Computed values

| compound | symmetry | theory | number of interstitial electrons per formula unit |
|---|---|---|---|
| monoclinic Hf5Zr2N2 (hafnium zirconium nitride) | C2/m, No. 12 | r²SCAN | 0.11 |
| orthorhombic Y-Mg-Ag compound Y3MgAg | Cmcm, No. 63 | r²SCAN | 0.26 |
| Sr5Pd2Au | I4/mcm | r²SCAN | 0.10 |
| tetragonal BaCrC (barium chromium carbide) | P4/nmm, No. 129 | r²SCAN+rVV10 | 0.10 |
| tetragonal Hf-Zr-Ti-Cu compound HfZr2TiCu2 | P4mm, No. 99 | r²SCAN | 0.20 |
| Er5Pt3 | P63/mcm | r²SCAN | 0.10 |
| Ba6PtAgIn | P312 | r²SCAN | 0.04 |